Simulation summary

We ran PET-OMAD-S (machine-learned potential) on RhZrSi (Pnma, No. 62) and found that its atomic volume is 16 Å^3/atom.

When PaFrTe3 (Pm-3m, No. 221) is calculated with r2SCAN+rVV10, the formation enthalpy is -1.1 eV per atom.

When cubic Cs2PbCl6(110) with a C-type Dy2O3(110) overlayer is calculated with r2SCAN+rVV10, the work of separation is 0.37 J/m^2, the d_min (film–substrate) is 2.73 Å and the interface dipole potential is -1.03 eV.

When NaNi2IO6 (R3) is calculated with hybrid DFT (HSE06), the maximum absolute site-projected moment within Ni spheres is 1.72 μB.

When Rh3RuLa2As4 (P-4m2, No. 115) is calculated with DFT (r2SCAN), the average QTAIM atomic volume of La is 20.6 Å3, the average QTAIM atomic volume of Ru is 18.6 Å3, the average QTAIM atomic volume of Rh is 18.3 Å3 and the average QTAIM atomic volume of As is 17.6 Å3.

We ran DFT (r2SCAN) on TiCr3Ag3S8 (Cm, No. 8) and found that its largest local spin moment inside an integration sphere is 2.73 μB.

We ran DFT (r2SCAN) on the neutral Rh vacancy (V_Rh) in RhIr2 (P4/mmm, No. 123) (54 atoms per supercell) and found that its near-Fermi-level density of states (DOS, window half-width ≈ 0.4 eV) is 1.038 states/eV per atom.

When tetragonal Bi2O2Se(103) on a rhombohedral GeSb2Te4(0001) substrate is calculated with r2SCAN+rVV10 with HSE06 band edges, the valence band lineup (Bi2O2Se measured from GeSb2Te4) is -0.766 eV.

When manganese hexafluorosilicate (MnSiF6) (P2_1/c, No. 14) is calculated with r2SCAN+U, the magnetic moment is 0.0 Bohr magnetons per atom.

When Ru5V4Si (P4/mmm, No. 123) is calculated with DFT (r2SCAN), the average QTAIM charge of V is 1.12 e, the average QTAIM charge of Ru is -1.03 e and the average QTAIM charge of Si is 0.65 e.

When Pd4LaCaSi4 (P4/mmm, No. 123) is calculated with DFT (r2SCAN), the average QTAIM atomic volume of Ca is 13.2 Å3, the average QTAIM atomic volume of La is 20.5 Å3, the average QTAIM atomic volume of Pd is 19.7 Å3 and the average QTAIM atomic volume of Si is 16.5 Å3.

When MgBa2B2O6 (R-3m, No. 166) is calculated with DFT (r2SCAN), the frequency of the lowest Γ-point optical mode (negative values denote imaginary frequencies) is 62.03 1/cm, the average lattice thermal conductivity at 300 K is 3.381 W/(m K), the κ_L perpendicular to c at 300 K is 3.845 W/(m K) and the κ_l,avg (300 K, no isotope scattering) is 3.404 W/(m K).

When Ga3Pd4Ba2Si (P-4m2, No. 115) is calculated with DFT (r2SCAN), the bulk modulus is 69 GPa.

When Cu2ScYSi2 (P-3m1, No. 164) is calculated with DFT (r2SCAN), the real part ε_1 of the complex permittivity for 633 nm light is -3.9 and the ε_2 at 633 nm is 16.

When C8H17Cl4N3O4Sn (Ima2, No. 46) is calculated with r2SCAN+rVV10, the m*_DOS (electrons) is 6.0 mₑ, the effective DOS N_c (T = 300 K) is 3.7e+20 per cm³, the energy offset of the second conduction band from the first is 0.00 eV, the effective mass of a hole (m*_h) is 23 mₑ, the valence band DOS mass is 15 mₑ and the effective DOS N_v (T = 300 K) is 1.4e+21 per cm³.

We ran DFT (r2SCAN) on Co4DyB (P6/mmm, No. 191) and found that its net magnetic moment excluding 4f moments is 4.46 μB per formula unit, its non-4f contribution to the magnetisation is 0.71 T and its percentage spin polarisation at E_F without 4f moments is -29.

We ran r2SCAN+SOC on Al2CaSb (P4/mmm, No. 123) and found that its atomic volume is 23 Å^3/atom.

We ran r2SCAN-L on ZnPbSn2Te4 (P2/m) (remark: doubtful: it includes the strain energy of another functional's geometry) and found that its formation enthalpy is -0.3 eV per atom.

When baddeleyite-type TiO2 (P21/c) is calculated with DFT (r2SCAN), the phonon contribution to the Helmholtz free energy (T = 50 K) is 77 meV/atom, the phonon contribution to the Helmholtz free energy (T = 100 K) is 77 meV/atom, the phonon contribution to the Helmholtz free energy (T = 200 K) is 72 meV/atom, the phonon contribution to the Helmholtz free energy (T = 298 K) is 60 meV/atom, the phonon contribution to the Helmholtz free energy (T = 600 K) is -9 meV/atom and the phonon contribution to the Helmholtz free energy (T = 1000 K) is -155 meV/atom.

We ran G0W0@r2SCAN on ZrP2 (Pnma) and found that its quasiparticle band narrowing at the Fermi energy (G₀W₀ on top of r²SCAN) is -5 %, its occupied quasiparticle bandwidth from one-shot GW on r2SCAN is 7.31 eV and its G0W0 quasiparticle weight at the Fermi level (r2SCAN starting point) is 0.736.

We ran r2SCAN+rVV10 on AgAtCl5 (P-1, No. 2) and found that its atomic volume is 33 Å^3/atom.

When ZnBa2S2F2 (P-4m2, No. 115) is calculated with DFT (r2SCAN), the shear modulus is 30.7 GPa, the Young's modulus E is 78.4 GPa, the lateral contraction ratio ν is 0.28, the theoretical density is 4.84 g/cm^3, the bulk modulus is 58.5 GPa and the Ranganathan–Ostoja-Starzewski anisotropy index is 0.50.

When In12PdLa4 (Im-3m, No. 229) is calculated with DFT (r2SCAN), the imaginary dielectric function ε_2 (interband only) at 0.5 eV is 89, the imaginary dielectric function ε_2 (interband only) at 0.75 eV is 65, the imaginary dielectric function ε_2 (interband only) at 1 eV is 53, the imaginary dielectric function ε_2 (interband only) at 1.25 eV is 40, the imaginary dielectric function ε_2 (interband only) at 1.5 eV is 41 and the imaginary dielectric function ε_2 (interband only) at 2 eV is 23.

When Zn3Mg3Se4Te2 (P3m1, No. 156) is calculated with DFT (PBEsol), the formation enthalpy is -0.8 eV per atom.

We ran DFT (r2SCAN) on SrAuGa3 (Cmcm) and found that its formation enthalpy is -0.6 eV per atom.

We ran DFT (PBEsol) on Bi2CoTi6 (P-62m, No. 189) and found that its atomic volume is 18 Å^3/atom.

When AlW3Ta4 (Pmmm, No. 47) is calculated with DFT (r2SCAN), the formation enthalpy is -0.1 eV per atom.

We ran DFT (r2SCAN) on CuGaGeS4 (I-4) and found that its bulk modulus is 52 GPa.

We ran DFT (r2SCAN) on CoH (Fm-3m) and found that its theoretical density is 7.42 g/cm^3 and its atomization energy per atom is 3.45 eV per atom.

We ran r2SCAN with HSE06 band edges on Ho incorporated on the Zn sublattice (Ho_Zn) in inverse spinel zinc orthostannate (P4_122, No. 91) (Wyckoff position 4c at (0.25, 0.25, 0.38), growth conditions giving the defect its lowest formation energy) and found that its defect formation energy at the valence band maximum (q = +1) is -1.82 eV and its defect formation energy at the valence band maximum (q = 0) is 1.41 eV.

We ran phonons alone in r2SCAN, at 300 K on Ca3YPd4 (Im-3m) (spin-orbit: if heavy) and found that its ρ_ph(300 K) from r2SCAN with any SOC correction is 8.45 μΩ·cm and its electron λ_mfp (300 K, r2SCAN, any SOC correction applied) is 23.2 nm.

We ran TPSSh on Hg2Mg2STe3 (P3m1, No. 156) and found that its calculated band gap E_g is 0.3 eV.